Computed values

Y<sub>2</sub>Fe (space group I4/mcm, tetragonal) by DFT-PBE => unit-cell volume 288.1 Å³, number of formula units Z 4, volume per atom 24.01 Å³
GaAl2BN4 (space group Pmm2) by MACE-MPA-0 (machine-learned potential) => conventional cell volume (8 atoms) 76.65 Å³
PtCo<sub>4</sub>Ni<sub>3</sub> (space group Pmm2, orthorhombic) by EAM (force field) => unit-cell volume (8 atoms) 91.36 Å³, volume per atom 11.42 Å³
Hg<sub>4</sub>SnTe<sub>4</sub>Se (space group Cm, monoclinic) by PET-OMat-S+D3(BJ) (machine-learned potential) => unit cell volume 698.7 Å³, number of formula units Z 2
β-Si<sub>3</sub>N<sub>4</sub> by non-SCC DFTB (tight binding) => volume of the unit cell 146.5 Å³, number of atoms in the cell 14
Pt2Si3 (space group P-3m1) by DFT-PBEsol => volume of the unit cell (Z = 1) 79.28 Å³, volume per atom 15.86 Å³
Mg<sub>2</sub>ZnO<sub>3</sub> (space group P-6m2, hexagonal) by rigid-ion Morse (force field) => volume of the unit cell (12 atoms) 133.3 Å³
Sc<sub>2</sub>GaN<sub>3</sub> (space group Immm, orthorhombic) by SevenNet-0+D3(BJ) (machine-learned potential) => conventional cell volume 128.1 Å³, number of formula units Z 2